DFT results

formula, symmetry, case, method, remark, result
CAl4Cl6O, R3m, at 0.5 GPa, r2SCAN+D3(BJ), -, volume 25 Å^3/atom
ZrPd15Bi4, P4/mmm, -, DFT-r2SCAN, -, "L* (CIELAB colour) 83; a* 0.00; CIELAB b* 3; CIE 1976 a,b chroma 3"
NaCoMnSe3, P21/m, -, DFT-HSE06, -, computed energy band gap 0.6 eV
PdV2O6, C2/c, n-type carriers, HSE06 + spin-orbit coupling, -, "Seebeck coefficient (1e+18 cm⁻³ doping, 600 K) -688 μV/K; Seebeck coefficient (1e+19 cm⁻³ doping, 600 K) -490 μV/K; Seebeck coefficient (1e+20 cm⁻³ doping, 600 K) -296 μV/K; Seebeck coefficient (1e+21 cm⁻³ doping, 600 K) -124 μV/K"
CaCuAs, P4/nmm, -, rMS-RPBEl, -, density of electronic states g(E) within roughly 0.2 eV on either side of the Fermi level 0.073 states/eV per atom; relative energy vs. the P63/mmc polymorph 80.64 meV per atom
Zr2Ni2InSb, I-42d, n-type carriers, r2SCAN + spin-orbit coupling, "The undoped crystal's own electrons and holes change the coefficient by 10 μV/K or more up to 10¹⁸ per cm³ at 600 K and up to 10¹⁹ at 900 K, and the second set's often at heavier doping and lower temperature too. Those values hang on the gap, and on giving electrons and holes the same relaxation time. HSE06 gives these bands a gap of 0.58 eV", "Seebeck coefficient (1e+18 cm⁻³ doping, 300 K) -573 μV/K; Seebeck coefficient (1e+19 cm⁻³ doping, 300 K) -376 μV/K; Seebeck coefficient (1e+20 cm⁻³ doping, 300 K) -186 μV/K; Seebeck coefficient (1e+21 cm⁻³ doping, 300 K) -47 μV/K"
Cu7Ag, Fmmm, -, DFT-r2SCAN, -, "L* (CIELAB colour) 85; a* 1; CIELAB b* 9; CIE 1976 a,b chroma 9"
BaNi3As3, Pm-3n, -, DFT-r2SCAN, -, G-modulus 5.8 GPa; elastic modulus (E) 16.9 GPa; transverse contraction ratio 0.47; crystal density 6.51 g/cc; incompressibility K 92.0 GPa; Ranganathan–Ostoja-Starzewski anisotropy index 0.19
TaW8Mo3(100) surface, C2/m, "top layer TaMo, then WMo and, on the other side, top layer WMo, then 2 W", DFT-r2SCAN, -, "average surface energy 3.76 J m-2; average of the principal surface stresses (mean of both faces, tension positive) 4.0 N/m"
La6SbSe5, C2/m, -, r2SCAN+rVV10, -, plasma frequency ωp 4.01 eV; √⟨v_F²⟩ 5.74 ×10⁵ m/s; ρ0λ product 18.3 ×10⁻¹⁶ Ω m²; lowest Drude plasma frequency 3.81 eV; max. plasma freq. 4.12 eV; figure of merit ρλ along the optimal transport axis 17.6 ×10⁻¹⁶ Ω m²
Rb3Co2Br8, R-3m, -, DFT-HSE06, -, computed spin-resolved band gap (one channel) 3.98 eV
ZnMn5Cl12, C2/m, -, DFT-HSE06, -, largest unsigned sphere-projected magnetic moment among manganese sites 4.51 μB
AgSbTe2, R-3m, "silver 3d core state, reference: silver, in space group 225", DFT-r2SCAN, -, XPS binding energy referenced to EF 368.13 eV; core-level ΔEb -0.17 eV; initial-state core-level shift -0.42 eV; core-level shift due to final-state effects 0.25 eV
Pm(0001) [P63/mmc]/CaF2(111) [Fm-3m], -, -, r2SCAN+rVV10, -, minimum interfacial distance 2.44 Å; interface dipole 1.41 eV
Ti2ZnB2, Cmmm, -, DFT-r2SCAN, -, ⟨q_Bader⟩(Ti) 1.41 e; ⟨q_Bader⟩(Zn) -0.68 e; ⟨q_Bader⟩(B) -1.07 e
Sc2RuCd, Fm-3m, -, r2SCAN+rVV10, -, heat of formation -0.4 eV per atom